Simulation summary

crystal; space group; method; direct-transition absorption onset at α = 1 × 10⁴ cm⁻¹ [eV]; calculated absorption threshold measured from the band-gap energy [eV]; direct-transition absorption onset at α = 10 × 10⁴ cm⁻¹ [eV]; direct-transition absorption coefficient α(589 nm) [per μm]; ideal solar cell efficiency for a 0.5 μm thick absorber with direct absorption only [%]
Cs4PdP2S8; P-1; r²SCAN+rVV10 shifted to the HSE06 gap; 3.02; 0.14; 3.98; 0.00; 3.3
BaAl2O(BO3)2; R32; r²SCAN shifted to the HSE06 gap; 6.78; 0.39; 8.07; 0.00; 0.0
Rb2NiMnCl6; R-3m; r²SCAN+U+rVV10 shifted to the HSE06 gap; 3.47; 0.04; 3.78; 0.00; 1.4
MnNiMg30O32; P4/mmm, tetragonal; r²SCAN+U shifted to the HSE06 gap; 4.22; 0.01; 4.27; 0.00; 0.0
SrCs2I2Cl2; I4/mmm, tetragonal; r²SCAN shifted to the HSE06 gap + spin-orbit coupling; 5.05; 0.09; 5.64; 0.00; 0.0
C10H7BrClNO; P-1, triclinic; r²SCAN+rVV10 shifted to the HSE06 gap; 3.48; 0.04; 3.55; 0.00; 1.3
TiU3Tl2O12; R-3m, rhombohedral; r²SCAN shifted to the HSE06 gap + spin-orbit coupling; 3.39; 0.37; 4.16; 0.00; 1.7
CaNiTi2O6; C2/c; r²SCAN+U shifted to the HSE06 gap; 4.46; 0.13; 5.16; 0.00; 0.0
C2H14Cl2CuN10O14; P-1, triclinic; r²SCAN+rVV10 shifted to the HSE06 gap; 5.28; 1.03; 5.33; 0.00; 0.0
TiCa2O4; Fddd, orthorhombic; r²SCAN shifted to the HSE06 gap; 5.66; 0.40; 6.48; 0.00; 0.0
SnPuRbBr6; P1, triclinic; r²SCAN+rVV10 shifted to the HSE06 gap; 4.56; 1.35; 5.32; 0.00; 0.6
ZrCs3OF5; I4mm, tetragonal; r²SCAN shifted to the HSE06 gap; 6.67; 0.66; 7.44; 0.00; 0.0